Calculated properties

compound; symmetry; case; method; remark; result
Cu3KLi2P2; R-3m; -; PET-OMAD-S (machine-learned potential); -; formation enthalpy -0.37 eV/atom
Nb2O6Sr; P21/c; oxygen self-interstitial, Δμ at the growth limit of lowest defect ΔHf; r2SCAN with HSE06 band edges; -; E_form (EF at midgap) 2.24 eV
ClLiO4; I-42m; -; MS2; -; average electron effective mass 0.66 m_e
Al2FeRh4Sc; P4/mmm; -; r2SCAN; -; maximum spin moment within an atomic sphere 3.41 μ_B
KPrTe2; R-3m; -; r2SCAN with spin–orbit coupling; -; "Seebeck tensor component Saa at 600 K without doping 42 μV K⁻¹; Seebeck tensor component Saa at 900 K without doping -86 μV K⁻¹; Seebeck coefficient Sc of the undoped material at 600 K -648 μV K⁻¹; Seebeck coefficient Sc of the undoped material at 900 K -446 μV K⁻¹"
Pt3Si; Pnma; -; r2SCAN; -; "Drude plasma frequency 2.83 eV; root-mean-square Fermi velocity 4.45 ×10⁵ m/s; ρλ 29.3 ×10⁻¹⁶ Ω m²; minimum unscreened plasma frequency 2.50 eV; Drude plasma energy (maximum over directions) 3.12 eV; resistivity scaling figure of merit ρλ for the best axis 24.5 ×10⁻¹⁶ Ω m²"
alpha-LiO8PrW2; -; -; r2SCAN; 4f levels left out; "E above hull 0.0 meV/atom; crystallographic density Dx 6.76 g/cm3; ΔEf with SOC -2.697 eV/atom"
Ca3S8ScY3; R-3m; -; r2SCAN; -; "volume-specific absorption cross-section σ_abs/V of a small sphere in H₂O (400–700 nm) 2.7 μm²/μm³; volume-specific absorption cross-section σ_abs/V of a small sphere in H₂O (700–1350 nm) 26 μm²/μm³"
C14H8S6; P21/c; pressurized to 3 GPa; r2SCAN+D4; -; average electron effective mass 1.72 m_e
Na3Li3TePo2; Imm2; -; PBEsol; -; bulk modulus K 21 GPa
BiK2Se4Sm; P2/m; -; r2SCAN+rVV10; -; "number of 3p electrons per potassium atom in filled states 6.0; mean energy of the filled potassium 3p states measured from the valence band edge -13.10 eV; number of 5d electrons per samarium atom in filled states 1.8; number of 6s electrons per bismuth atom in filled states 2.0; mean energy of the filled bismuth 6s states measured from the valence band edge -9.68 eV; number of 6p electrons per bismuth atom in filled states 2.2"
MgCd4S5; R3m; In on Cd's site, site 3a at 0 0 0.8, in the growth that favours it most; r2SCAN+rVV10 with HSE06 band edges; -; E_form (EF at midgap) -0.48 eV
AlGaK2Sn4; Cc; temperature: 300; r2SCAN; -; c-axis κ_lat at room temperature from first-principles Boltzmann transport (r²SCAN) 0.80 W/(m·K)
CsPdBr3; C2/m; -; PET-OMat-S (machine-learned potential); -; "G_Hill 2.51 GPa; Hill Young's modulus EH 6.66 GPa; Poisson's ratio νH in the Hill approximation 0.327; aggregate compressional wave velocity VP 1.578 km s⁻¹; polycrystalline transverse sound velocity 0.800 km s⁻¹; Debye temperature ΘD from the average sound velocity 77.69 K"
CuK2N6O12Sr; Fmmm; -; r2SCAN+U; -; mean Cu spin magnetic moment including the spin polarization it induces 1 μ_B
C5H5AgO4; P21; -; r2SCAN+rVV10; -; hole effective mass along [010] 1.6 m_e
HgPdRh2O6; Cmmm; -; r2SCAN; -; "unscreened free-carrier plasma energy ħω_p 2.45 eV; lowest principal unscreened plasma frequency 1.47 eV; position of the lowest plasmon resonance 8.27 eV; solar energy absorption of an opaque layer 65 %; VLT (10 nm film) 42 %; width of the hyperbolic region 0.00 eV"
Cu2Se4SiZn; Pmn21; -; r2SCAN; -; bulk modulus K 71 GPa
Ga14AlSn; P4/mmm; -; r2SCAN; -; "volume-specific absorption cross-section σ_abs/V of a small sphere in H₂O (400–700 nm) 1.9 μm²/μm³; volume-specific absorption cross-section σ_abs/V of a small sphere in H₂O (700–1350 nm) 0.67 μm²/μm³"
As2BeMgP2PbSn; P1; -; HSE06; -; mean atomic volume 23.9 Å³/atom
Fe2NbRu2Sn2Ti; P-4m2; -; r2SCAN; -; "maximum atomic magnetic moment μ_max 2.16 μ_B; saturation magnetization 0.00 T; absolute spin polarisation at the Fermi level 0.00 %; energy of the lowest non-ferromagnetic order relative to the ferromagnetic state -160 meV per magnetic atom"
MnMo3; Cmmm; -; r2SCAN; -; total magnetic moment per atom 0.00 μ_B/atom
Ca4O6Ru; R-3c; -; r2SCAN; -; "Neel temperature 33 K; magnetic ordering temperature in the mean-field approximation 46 K; Curie–Weiss θ -56 K; spin wave (SW) bandwidth WSW 12 meV; maximum spin wave speed c_max 7.0 km s⁻¹; slowest spin-wave velocity vsw 3.5 km s⁻¹"
Ga2AlPAs2; Imm2; -3% biaxial strain in the (010) plane, other dimensions held; PBEsol; doubtful; εs 12.7